Computed values

PtLa2S [R-3m] was studied in r²SCAN, where its lowest ω_opt(Γ) (< 0 if imaginary) equals 68.04 cm^-1.

EuSc2O4I [P4/mmm] was studied in HSE06, where its lowest ω_opt(Γ) (< 0 if imaginary) equals -46.11 cm^-1.

Au2RuCo [I-4m2] was studied in HSE06, where its lowest ω_opt(Γ) (< 0 if imaginary) equals 109.3 cm^-1.

Within PBEsol, eta-Sn4Au [Ccce] (+1.6% biaxial strain in the (001) plane) is found to have a lowest ω_opt(Γ) (< 0 if imaginary) of 31.80 cm^-1.